DFT results

At the DFT (r2SCAN) level, K2BaPuO4 in P2/m shows a density-of-states mass of conduction electrons of 2.2 m0, an effective density of states in the conduction band at 300 K of 8.2e+19 cm⁻³, a gap to the next-higher conduction band in the same spin channel of 0.16 eV, an effective mass of holes of 20 m0, a density-of-states mass m_d* for holes of 12 m0 and an effective density of states in the valence band at 300 K of 1e+21 cm⁻³.
At the r2SCAN+rVV10 level, triclinic C13H16AgClN2 in No. 2 shows a density-of-states mass of conduction electrons of 12 m0, an effective density of states in the conduction band at 300 K of 1e+21 cm⁻³, a splitting between the lowest and second-lowest conduction bands of 0.00 eV, an effective mass of holes of 16 m0, a density-of-states mass m_d* for holes of 7.8 m0 and an effective density of states in the valence band at 300 K of 5.5e+20 cm⁻³.
According to DFT (r2SCAN), TlCaRhF6 in Imma has a density-of-states mass of conduction electrons of 6.1 m0, an effective density of states in the conduction band at 300 K of 3.8e+20 cm⁻³, a splitting between the lowest and second-lowest conduction bands of 0.88 eV, an effective mass of holes of 4.4 m0, a density-of-states mass m_d* for holes of 9.5 m0 and an effective density of states in the valence band at 300 K of 7.4e+20 cm⁻³.
According to r2SCAN+rVV10, triclinic C18H12N2O6 in No. 2 has a density-of-states mass of conduction electrons of 8.6 m0, an effective density of states in the conduction band at 300 K of 6.3e+20 cm⁻³, a splitting between the lowest and second-lowest conduction bands of 0.00 eV, an effective mass of holes of 4.8 m0, a density-of-states mass m_d* for holes of 6.1 m0 and an effective density of states in the valence band at 300 K of 3.8e+20 cm⁻³.
At the r2SCAN+U level, tetragonal Ca2VO4 in No. 122 shows a density-of-states mass of conduction electrons of 3.7 m0, an effective density of states in the conduction band at 300 K of 1.8e+20 cm⁻³, a gap to the next-higher conduction band in the same spin channel of 0.78 eV, an effective mass of holes of 30 m0, a density-of-states mass m_d* for holes of 16 m0 and an effective density of states in the valence band at 300 K of 1.7e+21 cm⁻³.
According to r2SCAN+U, monoclinic MnTa2(P2O7)3 in No. 14 has a density-of-states mass of conduction electrons of 4.8 m0, an effective density of states in the conduction band at 300 K of 2.7e+20 cm⁻³, a gap to the next-higher conduction band in the same spin channel of 0.00 eV, a spin splitting between the conduction band edges of 0.03 eV, an effective mass of holes of 46 m0 and a density-of-states mass m_d* for holes of 12 m0.
At the r2SCAN+U level, rhombohedral Li2CdCoF6 in No. 146 shows a density-of-states mass of conduction electrons of 0.36 m0, an effective density of states in the conduction band at 300 K of 5.5e+18 cm⁻³, a gap to the next-higher conduction band in the same spin channel of 4.52 eV, a spin splitting between the conduction band edges of 0.13 eV, an effective mass of holes of 49 m0 and a density-of-states mass m_d* for holes of 28 m0.
At the DFT (r2SCAN) level, triclinic La2(HPO3)3·2H2O in No. 2 shows a density-of-states mass of conduction electrons of 22 m0, an effective density of states in the conduction band at 300 K of 2.6e+21 cm⁻³, a splitting between the lowest and second-lowest conduction bands of 0.00 eV, an effective mass of holes of 13 m0, a density-of-states mass m_d* for holes of 14 m0 and an effective density of states in the valence band at 300 K of 1.3e+21 cm⁻³.
According to r2SCAN+U, rhombohedral Sr3LuFeO6 in No. 167 has a density-of-states mass of conduction electrons of 20 m0, an effective density of states in the conduction band at 300 K of 2.3e+21 cm⁻³, a gap to the next-higher conduction band in the same spin channel of 0.25 eV, an effective mass of holes of 19 m0, a density-of-states mass m_d* for holes of 14 m0 and an effective density of states in the valence band at 300 K of 1.4e+21 cm⁻³.
At the r2SCAN+rVV10 level, C17H14NOP in P-1 shows a density-of-states mass of conduction electrons of 6.1 m0, an effective density of states in the conduction band at 300 K of 3.8e+20 cm⁻³, a splitting between the lowest and second-lowest conduction bands of 0.18 eV, an effective mass of holes of 6.6 m0, a density-of-states mass m_d* for holes of 8.4 m0 and an effective density of states in the valence band at 300 K of 6.1e+20 cm⁻³.
According to DFT (r2SCAN), orthorhombic ScCmSe3 in No. 63 has a density-of-states mass of conduction electrons of 0.65 m0, an effective density of states in the conduction band at 300 K of 1.3e+19 cm⁻³, a gap to the next-higher conduction band in the same spin channel of 0.34 eV, an effective mass of holes of 0.51 m0, a density-of-states mass m_d* for holes of 0.59 m0 and an effective density of states in the valence band at 300 K of 1.2e+19 cm⁻³.
At the r2SCAN+rVV10 level, triclinic C15H10BF2NO in No. 2 shows a density-of-states mass of conduction electrons of 7.7 m0, an effective density of states in the conduction band at 300 K of 5.4e+20 cm⁻³, a splitting between the lowest and second-lowest conduction bands of 0.21 eV, an effective mass of holes of 7.0 m0, a density-of-states mass m_d* for holes of 8.2 m0 and an effective density of states in the valence band at 300 K of 5.9e+20 cm⁻³.
According to r2SCAN+rVV10, hexagonal Ti2At3Cl3 in No. 189 has a density-of-states mass of conduction electrons of 12 m0, an effective density of states in the conduction band at 300 K of 1.1e+21 cm⁻³, a gap to the next-higher conduction band in the same spin channel of 0.00 eV, an effective mass of holes of 1.5 m0, a density-of-states mass m_d* for holes of 4.3 m0 and an effective density of states in the valence band at 300 K of 2.2e+20 cm⁻³.
According to r2SCAN+rVV10, orthorhombic Cd2(C4O4)(OH)2 in No. 61 has a density-of-states mass of conduction electrons of 0.56 m0, an effective density of states in the conduction band at 300 K of 1.1e+19 cm⁻³, a splitting between the lowest and second-lowest conduction bands of 0.14 eV, an effective mass of holes of 8.2 m0, a density-of-states mass m_d* for holes of 11 m0 and an effective density of states in the valence band at 300 K of 8.9e+20 cm⁻³.
At the r2SCAN+U level, Ag3FeF8 in P1 shows a density-of-states mass of conduction electrons of 4.4 m0, an effective density of states in the conduction band at 300 K of 2.3e+20 cm⁻³, a gap to the next-higher conduction band in the same spin channel of 0.28 eV, an effective mass of holes of 1.5 m0, a density-of-states mass m_d* for holes of 3.3 m0 and an effective density of states in the valence band at 300 K of 1.5e+20 cm⁻³.
At the DFT (r2SCAN) level, orthorhombic CsNaTiF6 in No. 57 shows a density-of-states mass of conduction electrons of 39 m0, an effective density of states in the conduction band at 300 K of 6e+21 cm⁻³, a splitting between the lowest and second-lowest conduction bands of 0.00 eV, an effective mass of holes of 14 m0, a density-of-states mass m_d* for holes of 15 m0 and an effective density of states in the valence band at 300 K of 1.4e+21 cm⁻³.
According to DFT (r2SCAN), monoclinic K3LuV2O8 in No. 11 has a density-of-states mass of conduction electrons of 5.6 m0, an effective density of states in the conduction band at 300 K of 3.4e+20 cm⁻³, a splitting between the lowest and second-lowest conduction bands of 0.02 eV, an effective mass of holes of 15 m0, a density-of-states mass m_d* for holes of 14 m0 and an effective density of states in the valence band at 300 K of 1.3e+21 cm⁻³.
At the DFT (r2SCAN) level, orthorhombic CaYGa3O7 in No. 35 shows a density-of-states mass of conduction electrons of 0.41 m0, an effective density of states in the conduction band at 300 K of 6.6e+18 cm⁻³, a splitting between the lowest and second-lowest conduction bands of 1.65 eV, an effective mass of holes of 3.2 m0, a density-of-states mass m_d* for holes of 5.1 m0 and an effective density of states in the valence band at 300 K of 2.9e+20 cm⁻³.
At the DFT (r2SCAN) level, CsNH2 in P1 shows a density-of-states mass of conduction electrons of 0.42 m0, an effective density of states in the conduction band at 300 K of 6.9e+18 cm⁻³, a splitting between the lowest and second-lowest conduction bands of 2.24 eV, an effective mass of holes of 2.3 m0, a density-of-states mass m_d* for holes of 4.4 m0 and an effective density of states in the valence band at 300 K of 2.4e+20 cm⁻³.
At the r2SCAN+rVV10 level, tetragonal CsMg4Sb2As in No. 123 shows a density-of-states mass of conduction electrons of 0.31 m0, an effective density of states in the conduction band at 300 K of 4.4e+18 cm⁻³, a splitting between the lowest and second-lowest conduction bands of 0.30 eV, an effective mass of holes of 0.81 m0, a density-of-states mass m_d* for holes of 3.5 m0 and an effective density of states in the valence band at 300 K of 1.6e+20 cm⁻³.
At the r2SCAN+rVV10 level, monoclinic Rb2Na2PuSe4 in No. 12 shows a density-of-states mass of conduction electrons of 9.3 m0, an effective density of states in the conduction band at 300 K of 7.1e+20 cm⁻³, a gap to the next-higher conduction band in the same spin channel of 0.05 eV, an effective mass of holes of 5.4 m0, a density-of-states mass m_d* for holes of 7.1 m0 and an effective density of states in the valence band at 300 K of 4.7e+20 cm⁻³.
At the r2SCAN+U level, orthorhombic CsCeCrO4 in No. 74 shows a density-of-states mass of conduction electrons of 19 m0, an effective density of states in the conduction band at 300 K of 2.1e+21 cm⁻³, a gap to the next-higher conduction band in the same spin channel of 0.00 eV, a spin splitting between the conduction band edges of 0.17 eV, an effective mass of holes of 3.4 m0 and a density-of-states mass m_d* for holes of 3.5 m0.
At the r2SCAN+rVV10 level, triclinic C17H16ClNO2 in No. 2 shows a density-of-states mass of conduction electrons of 4.2 m0, an effective density of states in the conduction band at 300 K of 2.1e+20 cm⁻³, a splitting between the lowest and second-lowest conduction bands of 0.13 eV, an effective mass of holes of 38 m0, a density-of-states mass m_d* for holes of 16 m0 and an effective density of states in the valence band at 300 K of 1.6e+21 cm⁻³.
According to r2SCAN+rVV10, monoclinic Cs4AgIBr2 in No. 10 has a density-of-states mass of conduction electrons of 0.86 m0, an effective density of states in the conduction band at 300 K of 2e+19 cm⁻³, a splitting between the lowest and second-lowest conduction bands of 0.40 eV, an effective mass of holes of 3.4 m0, a density-of-states mass m_d* for holes of 4.9 m0 and an effective density of states in the valence band at 300 K of 2.7e+20 cm⁻³.